Calculated properties

[LDA] RhTi3W2 (space group I4/mmm, tetragonal), I4/mmm ordering, 67% unlike pairs (remark: doubtful: it includes the strain energy of another functional's geometry): ΔE_f = -0.28 eV/atom
[HSE06] As2GaIn2Sb (space group Imm2, orthorhombic): theoretical lowest direct bandgap = 0.438 eV
[r2SCAN] Ce2CoSi2 (space group C2/m, monoclinic): B_0 = 66 GPa
[r2SCAN] AlGaTiZn (space group Pmmm, orthorhombic): elastic stiffness C44 = 92.1 GPa, elastic stiffness C55 = 80.4 GPa, elastic stiffness C66 = 83.4 GPa
[HSE06] cubic spinel zinc gallium oxide, N_O center (remark: further charges may be stable): trap level E_t − E_v (3+/2+) = 0.80 eV, trap depth E_c − E_t (3+/2+) = 3.60 eV, trap level E_t − E_v (2+/0) = 1.27 eV, trap depth E_c − E_t (2+/0) = 3.13 eV, trap level E_t − E_v (0/-) = 1.94 eV, trap depth E_c − E_t (0/-) = 2.46 eV
[r²SCAN+SOC] rosiaite (lead metaantimonate), free holes: max. power factor/τ (T = 300 K) = 7.1 ×10¹⁰ W/(m K² s), max. power factor/τ (T = 600 K) = 26 ×10¹⁰ W/(m K² s), max. power factor/τ (T = 900 K) = 49 ×10¹⁰ W/(m K² s)
[r²SCAN+rVV10 shifted to the HSE06 gap] Tl3ErSc2Se6 (space group C2/m): refractive index n (λ → ∞) = 2.87, electronic part of the relative permittivity (ε_el) = 8.25, RI at 589 nm = 3.24, optical birefringence (λ → ∞) = 0.142, refractive-index anisotropy at 589 nm = 0.240, energy at which direct absorption first reaches 1 per micrometre = 2.35 eV
[HSEsol] ordered Zn2Se0.5S0.5Po (space group I-4, tetragonal), ε_[110] = +3%, uniaxial: lowest optical-branch frequency at the BZ center (negative for an imaginary mode) = 53.28 cm-1
[HSE06] C20H22MnN12O4 (space group P-1): theoretical smallest direct gap = 3.71 eV
[r2SCAN] Hf10NiSb4Sn (space group I422, tetragonal): N(E_F) with SOC = 0.61 per eV per atom
[HSE06+SOC] N3Sr2W (space group P-1, triclinic), electron carriers: S at carrier concentration 1e+18 cm⁻³ and T = 900 K = -661 μV K⁻¹, S at carrier concentration 1e+19 cm⁻³ and T = 900 K = -463 μV K⁻¹, S at carrier concentration 1e+20 cm⁻³ and T = 900 K = -269 μV K⁻¹, S at carrier concentration 1e+21 cm⁻³ and T = 900 K = -102 μV K⁻¹
[r²SCAN+SOC] As2Se2Te (space group C2/m, monoclinic): band gap E_g including spin-orbit coupling (r2SCAN) = 0.67 eV [experiment: As2Se2Te (amorphous): optical gap 1.0 eV (298 K, glass; edge at 15% transmission, 0.178 cm thick (absorption about 8 cm-1), optical transmission)]
[r2SCAN] LaMg6Zn6 (space group Immm, orthorhombic): ħω_p = 4.8 eV, rms electron speed at E_F = 0.81 ×10⁶ m/s, electron–phonon coupling-weighted log-average phonon energy ħω_log = 15 meV, Allen–Dynes root-mean-square phonon frequency ω_2 = 19 meV, product λ⟨ω²⟩ of electron-phonon coupling strength and mean-square phonon energy = 88 meV², phonon energy ħω where cumulative λ(ω) reaches λ/2 = 13 meV
[r2SCAN] Rb2CaCd2O4 (space group C2/m): VB1–VB2 splitting = 0.00 eV
[r2SCAN] Zr3N4 (space group R-3m): Zr RMS displacement per axis at 0 K = 0.035 angstrom, N RMS displacement per axis at 0 K = 0.054 angstrom
[r²SCAN shifted to the HSE06 gap] La3O4At (space group P4/mmm): energy at which direct absorption first reaches 1 per micrometre = 4.17 eV, theoretical onset energy in excess of the band gap E_g = 0.33 eV, energy at which direct absorption first reaches 10 per micrometre = 4.97 eV, direct optical absorption coefficient α at λ = 589 nm = 0.00 per μm, η_max of an ideal 0.5 μm thick solar cell (direct transitions only) = 0.0 %